Computed values

Task: estimate the PBEsol result for NaScSe2 (space group R3m).
Answer: volume of the conventional unit cell (hexagonal axes) 273.2 Å³, number of atoms in the cell 12 and volume per atom 22.77 Å³

Task: estimate the PW91 result for rock-salt scandium nitride (space group Fm-3m).
Answer: volume of the conventional unit cell (8 atoms) 92.06 Å³ and volume per atom 11.51 Å³

Q: What does r2SCAN give for cubic spinel cadmium indate?
A: The volume of the conventional unit cell (Z = 8) is 779.0 Å³.

Q: What does PBE give for Cu3Au-type Ni3Sn?
A: The volume of the conventional unit cell is 52.08 Å³ and the number of formula units Z is 1.

Q: What does BEEF-vdW give for BiInO2Y6 (space group Fm-3m)?
A: The volume of the conventional unit cell is 895.9 Å³ and the number of formula units Z is 4.

Task: estimate the r2SCAN result for Ba2O6WZr (space group Fm-3m).
Answer: volume of the conventional unit cell (40 atoms) 562.8 Å³

Q: What does r2SCAN give for AlCNa (space group P4/nmm)?
A: The volume of the conventional unit cell (Z = 2) is 79.32 Å³.

Q: What does PBEsol give for LaGaSi (space group P-6m2) (remark: doubtful: two programs disagree under PBEsol)?
A: The volume of the conventional unit cell (3 atoms) is 65.03 Å³.

Task: estimate the r2SCAN+rVV10 result for Ga3InSe4 (space group P3m1).
Answer: volume of the conventional unit cell 205.2 Å³, number of formula units Z 1 and volume per atom 25.65 Å³

Task: estimate the optB88-vdW result for Ag4AuSn (space group Pm).
Answer: volume of the conventional unit cell (Z = 1) 114.9 Å³

Q: What does r2SCAN+rVV10 give for Be2C2Si (space group P4_2/nmc)?
A: The volume of the conventional unit cell is 82.00 Å³ and the number of formula units Z is 2.

Q: What does PBEsol give for rutile (titanium dioxide)?
A: The volume of the conventional unit cell (6 atoms) is 62.11 Å³.

Task: estimate the r2SCAN result for Fe2PaY2 (space group C2/c).
Answer: volume of the conventional unit cell 433.8 Å³ and number of formula units Z 4

Task: estimate the HSE06 result for Pb5SnS4Se2 (space group P-3m1).
Answer: volume of the conventional unit cell 325.7 Å³ and number of formula units Z 1

Task: estimate the MACE-MPA-0 (machine-learned potential) result for zinc-blende calcium oxide.
Answer: volume of the conventional unit cell 148.0 Å³, number of atoms in the cell 8 and volume per atom 18.50 Å³

Q: What does PET-MAD-S 1.6+D3(BJ) (machine-learned potential) give for zinc-blende boron phosphide (space group F-43m)?
A: The volume of the conventional unit cell (8 atoms) is 92.48 Å³.

Q: What does r2SCAN+rVV10 give for Al3Hf4 (space group P6/mmm)?
A: The volume of the conventional unit cell is 132.2 Å³ and the number of formula units Z is 1.

Q: What does vdW-DF give for Ag2AuS2 (space group I4/mmm)?
A: The volume of the conventional unit cell is 226.3 Å³, the number of atoms in the cell is 10 and the volume per atom is 22.63 Å³.

Q: What does PBE give for Li3Na3Sb2 (space group P3m1)?
A: The volume of the conventional unit cell is 199.6 Å³ and the number of formula units Z is 1.

Q: What does PBEsol give for GeIn2MgO8Sb2 (space group Cm)?
A: The volume of the conventional unit cell (Z = 2) is 416.7 Å³.

Task: estimate the MACE-MPA-0 (machine-learned potential) result for In3AlP3Sb (space group R3m).
Answer: volume of the conventional unit cell (hexagonal axes) 650.3 Å³ and number of atoms in the cell 24

Q: What does GFN1-xTB (tight binding) give for W (space group Im-3m)?
A: The volume of the conventional unit cell (2 atoms) is 34.16 Å³ and the volume per atom is 17.08 Å³.

Task: estimate the PBE result for O8SiTi3 (space group Cmmm).
Answer: volume of the conventional unit cell 239.6 Å³ and number of atoms in the cell 24

Task: estimate the PBEsol result for CoMnNiPd (space group Pmm2).
Answer: volume of the conventional unit cell 48.68 Å³ and number of formula units Z 1

Q: What does MACE-MPA-0 (machine-learned potential) give for Fe3IrNiPt3 (space group P2/m)?
A: The volume of the conventional unit cell (8 atoms) is 111.3 Å³ and the volume per atom is 13.91 Å³.

Q: What does r2SCAN+U give for zirconium molybdate (space group P-3m1)?
A: The volume of the conventional unit cell is 185.0 Å³, the number of atoms in the cell is 11 and the volume per atom is 16.82 Å³.

Task: estimate the PBEsol result for AsHNaRb (space group P3m1).
Answer: volume of the conventional unit cell (4 atoms) 102.4 Å³

Q: What does r2SCAN give for Ac6O12Tc (space group R-3)?
A: The volume of the conventional unit cell (hexagonal axes) is 1000 Å³ and the number of formula units Z is 3.

Task: estimate the r2SCAN+D3(BJ) result for AlGa2N5Y2 (space group R3m).
Answer: volume of the conventional unit cell (hexagonal axes) 409.5 Å³, number of atoms in the cell 30 and volume per atom 13.65 Å³

Task: estimate the PBEsol result for AlCo2 (space group I4/mcm).
Answer: volume of the conventional unit cell 141.1 Å³ and number of formula units Z 4

Task: estimate the r2SCAN result for CrH4Na (space group Cm).
Answer: volume of the conventional unit cell (Z = 4) 243.6 Å³ and volume per atom 10.15 Å³

Q: What does PBE give for Ca3TlN (space group Pm-3m)?
A: The volume of the conventional unit cell is 121.1 Å³ and the number of atoms in the cell is 5.